DFT results

Task: estimate the r2SCAN result for IrPt2Ag (R-3m).
Answer: field gradient Vzz (Ag) -3.97 ×10²¹ V/m² and field gradient's asymmetry (Ag) 0.00

Q: What does r2SCAN give for Ba2CuZn (Amm2)?
A: The field gradient Vzz (Cu) is -3.16 ×10²¹ V/m², the field gradient's asymmetry (Cu) is 0.93, the quadrupole coupling size (Cu) is 16.8 MHz, the highest NQR line (Cu) is 9.56 MHz, the field gradient Vzz (Zn) is 4.03 ×10²¹ V/m² and the field gradient's asymmetry (Zn) is 0.99.

Task: estimate the r2SCAN result for Ni2GaSi (P4/mmm).
Answer: field gradient Vzz (Ni) 0.49 ×10²¹ V/m², field gradient's asymmetry (Ni) 0.00, quadrupole coupling size (Ni) 1.94 MHz, highest NQR line (Ni) 0.968 MHz, field gradient Vzz (Ga) -0.42 ×10²¹ V/m² and field gradient's asymmetry (Ga) 0.00

Q: What does r²SCAN+rVV10 give for C6H8AgBF4N4 (P-1)?
A: The field gradient Vzz (B) is -0.193 ×10²¹ V/m², the field gradient's asymmetry (B) is 0.79, the quadrupole coupling size (B) is 0.190 MHz and the highest NQR line (B) is 0.104 MHz.

Task: estimate the r2SCAN result for Ba6RhSn2 (P2_1/c).
Answer: field gradient Vzz (Rh) -1.59 ×10²¹ V/m², field gradient's asymmetry (Rh) 0.93, field gradient Vzz (Sn) 4.41 ×10²¹ V/m² and field gradient's asymmetry (Sn) 0.69

Q: What does r2SCAN give for La2CuAsS5 (Cmc2_1)?
A: The field gradient Vzz (Cu) is 4.30 ×10²¹ V/m², the field gradient's asymmetry (Cu) is 0.36, the quadrupole coupling size (Cu) is 22.9 MHz, the highest NQR line (Cu) is 11.7 MHz, the field gradient Vzz (As) is -4.27 ×10²¹ V/m² and the field gradient's asymmetry (As) is 0.63.

Q: What does r2SCAN give for Ba4Hf3TiO12 (Amm2)?
A: The field gradient Vzz (Ti) is -5.03 ×10²¹ V/m², the field gradient's asymmetry (Ti) is 0.57, the quadrupole coupling size (Ti) is 30.1 MHz and the highest NQR line (Ti) is 6.23 MHz.

Task: estimate the r2SCAN result for Zr2Rh3Al (P6_3/mmc).
Answer: field gradient Vzz (Zr) 4.91 ×10²¹ V/m², field gradient's asymmetry (Zr) 0.00, quadrupole coupling size (Zr) 20.9 MHz, highest NQR line (Zr) 6.27 MHz, field gradient Vzz (Rh) -8.53 ×10²¹ V/m² and field gradient's asymmetry (Rh) 0.50

Task: estimate the r²SCAN+U result for CaVF4 (C2/c).
Answer: field gradient Vzz (Ca) 0.55 ×10²¹ V/m², field gradient's asymmetry (Ca) 0.24, quadrupole coupling size (Ca) 0.546 MHz, highest NQR line (Ca) 0.116 MHz, field gradient Vzz (V) -6.64 ×10²¹ V/m² and field gradient's asymmetry (V) 0.57

Task: estimate the r2SCAN result for Cs2Li2SiO4 (P-1).
Answer: field gradient Vzz (Si) -1.83 ×10²¹ V/m² and field gradient's asymmetry (Si) 0.93

Task: estimate the r2SCAN result for YNiGa5 (P4/mmm).
Answer: field gradient Vzz (Y) -0.28 ×10²¹ V/m², field gradient's asymmetry (Y) 0.00, field gradient Vzz (Ni) -1.12 ×10²¹ V/m², field gradient's asymmetry (Ni) 0.00, quadrupole coupling size (Ni) 4.40 MHz and highest NQR line (Ni) 2.20 MHz

Q: What does r²SCAN+rVV10 give for C14H8CuN6O2 (P-1)?
A: The field gradient Vzz (Cu) is 2.49 ×10²¹ V/m², the field gradient's asymmetry (Cu) is 0.86, the quadrupole coupling size (Cu) is 13.2 MHz, the highest NQR line (Cu) is 7.38 MHz, the field gradient Vzz (O) is -20.1 ×10²¹ V/m² and the field gradient's asymmetry (O) is 0.93.

Task: estimate the r²SCAN+rVV10 result for C7H6ClNO (P21/c).
Answer: field gradient Vzz (O) 20.2 ×10²¹ V/m², field gradient's asymmetry (O) 0.66, quadrupole coupling size (O) 12.5 MHz, highest NQR line (O) 3.50 MHz, field gradient Vzz (N) -10.7 ×10²¹ V/m² and field gradient's asymmetry (N) 0.65

Task: estimate the r2SCAN result for MnCo (Imma).
Answer: field gradient Vzz (Mn) -1.57 ×10²¹ V/m², field gradient's asymmetry (Mn) 0.41, quadrupole coupling size (Mn) 12.6 MHz, highest NQR line (Mn) 3.66 MHz, field gradient Vzz (Co) 2.85 ×10²¹ V/m² and field gradient's asymmetry (Co) 0.54

Q: What does r2SCAN give for CoRh2Ga4 (R-3m)?
A: The field gradient Vzz (Co) is -0.73 ×10²¹ V/m², the field gradient's asymmetry (Co) is 0.60, the quadrupole coupling size (Co) is 7.41 MHz and the highest NQR line (Co) is 1.53 MHz.

Q: What does r2SCAN give for TiAsTe (Immm)?
A: The field gradient Vzz (Ti) is -2.16 ×10²¹ V/m², the field gradient's asymmetry (Ti) is 0.16, the quadrupole coupling size (Ti) is 12.9 MHz, the highest NQR line (Ti) is 2.76 MHz, the field gradient Vzz (As) is 20.5 ×10²¹ V/m² and the field gradient's asymmetry (As) is 0.16.

Q: What does r²SCAN+U give for Li5Mn3Fe2O10 (P-1)?
A: The field gradient Vzz (Fe) is 2.12 ×10²¹ V/m² and the field gradient's asymmetry (Fe) is 0.90.

Task: estimate the r²SCAN+rVV10 result for C10H8Br2N2Zn (C2/c).
Answer: field gradient Vzz (N) -6.16 ×10²¹ V/m², field gradient's asymmetry (N) 0.01, quadrupole coupling size (N) 3.05 MHz, highest NQR line (N) 2.30 MHz, field gradient Vzz (Zn) 6.00 ×10²¹ V/m² and field gradient's asymmetry (Zn) 0.46

Q: What does r2SCAN give for Ca4Au (Pm-3m)?
A: The field gradient Vzz (Au) is 0.00 ×10²¹ V/m².

Task: estimate the r2SCAN result for ScZr3Ir4 (Pmmm).
Answer: field gradient Vzz (Sc) -0.65 ×10²¹ V/m², field gradient's asymmetry (Sc) 0.51, quadrupole coupling size (Sc) 3.46 MHz and highest NQR line (Sc) 0.723 MHz

Task: estimate the r2SCAN result for Ti4C2SbSe (P-6m2).
Answer: field gradient Vzz (Se) 5.18 ×10²¹ V/m² and field gradient's asymmetry (Se) 0.00

Task: estimate the r²SCAN+rVV10 result for chalcopyrite silver indium telluride.
Answer: field gradient Vzz (Ag) 1.10 ×10²¹ V/m², field gradient's asymmetry (Ag) 0.00, field gradient Vzz (In) -0.069 ×10²¹ V/m², field gradient's asymmetry (In) 0.00, quadrupole coupling size (In) 1.28 MHz and highest NQR line (In) 0.213 MHz

Task: estimate the r2SCAN result for SrIn2 (P63/mmc).
Answer: field gradient Vzz (Sr) 0.58 ×10²¹ V/m², field gradient's asymmetry (Sr) 0.00, quadrupole coupling size (Sr) 4.28 MHz, highest NQR line (Sr) 0.714 MHz, field gradient Vzz (In) 4.97 ×10²¹ V/m² and field gradient's asymmetry (In) 0.00

Task: estimate the r2SCAN result for Ac3InGa5O14 (P321).
Answer: field gradient Vzz (In) -5.04 ×10²¹ V/m², field gradient's asymmetry (In) 0.00, quadrupole coupling size (In) 94.2 MHz, highest NQR line (In) 15.7 MHz, field gradient Vzz (Ac) 17.5 ×10²¹ V/m² and field gradient's asymmetry (Ac) 0.58

Q: What does r²SCAN+rVV10 give for KHgRuCl6 (P312)?
A: The field gradient Vzz (K) is -0.90 ×10²¹ V/m², the quadrupole coupling size (K) is 1.31 MHz and the highest NQR line (K) is 0.654 MHz.

Q: What does r2SCAN give for Sr3Al2TiO8 (P-3m1)?
A: The field gradient Vzz (Al) is -3.88 ×10²¹ V/m², the field gradient's asymmetry (Al) is 0.00, the quadrupole coupling size (Al) is 13.7 MHz, the highest NQR line (Al) is 4.12 MHz, the field gradient Vzz (Ti) is -1.21 ×10²¹ V/m² and the field gradient's asymmetry (Ti) is 0.00.

Task: estimate the r²SCAN+rVV10 result for HgSO4·3H2O (Cc).
Answer: field gradient Vzz (S) -0.76 ×10²¹ V/m², field gradient's asymmetry (S) 0.85, quadrupole coupling size (S) 1.28 MHz and highest NQR line (S) 0.711 MHz

Q: What does r²SCAN+rVV10 give for C12H12Cl2CuN8O8 (C2/m)?
A: The field gradient Vzz (Cu) is -5.46 ×10²¹ V/m², the field gradient's asymmetry (Cu) is 0.00, the quadrupole coupling size (Cu) is 29.1 MHz, the highest NQR line (Cu) is 14.5 MHz, the field gradient Vzz (Cl) is 1.18 ×10²¹ V/m² and the field gradient's asymmetry (Cl) is 0.32.

Q: What does r2SCAN give for Zr6IrIn2 (P-62m)?
A: The field gradient Vzz (In) is 17.6 ×10²¹ V/m², the field gradient's asymmetry (In) is 0.00, the quadrupole coupling size (In) is 328 MHz and the highest NQR line (In) is 54.7 MHz.

Q: What does r2SCAN give for SrCaPt (Pnma)?
A: The field gradient Vzz (Sr) is 2.93 ×10²¹ V/m², the field gradient's asymmetry (Sr) is 0.19, the quadrupole coupling size (Sr) is 21.6 MHz, the highest NQR line (Sr) is 3.59 MHz, the field gradient Vzz (Ca) is -0.78 ×10²¹ V/m² and the field gradient's asymmetry (Ca) is 0.67.

Task: estimate the r2SCAN result for BaUTiO6 (P2_1/c).
Answer: field gradient Vzz (Ti) 2.01 ×10²¹ V/m², field gradient's asymmetry (Ti) 0.62, quadrupole coupling size (Ti) 12.0 MHz and highest NQR line (Ti) 2.46 MHz

Task: estimate the r2SCAN result for antiperovskite Lu3AlC.
Answer: field gradient Vzz (Lu) -53.3 ×10²¹ V/m², field gradient's asymmetry (Lu) 0.00, quadrupole coupling size (Lu) 4500 MHz, highest NQR line (Lu) 964 MHz, field gradient Vzz (Al) 0.00 ×10²¹ V/m² and field gradient Vzz (C) 0.00 ×10²¹ V/m²